GLLB-SC gives Ag₂HfTeO₆ (R3, rhombohedral) a theoretical difference between the direct and fundamental band gaps (GLLB-SC) of 0.05 eV. GLLB-SC predicts that Sb4SiS8 (F-43m) has a theoretical difference between the direct and fundamental band gaps (GLLB-SC) of 0.53 eV.